Task: estimate the DD-RSH-CAM result for the Mg_Ga defect in monoclinic GaAlO3 (remark: further charges may be stable).
Answer: luminescence band width at 300 K for capture of an electron by the defect with charge 0 0.84 eV